r2SCAN+rVV10 predicts that Al2HfSe5 in C2/m has a unit-cell volume (Z = 16) of 3217 Å³.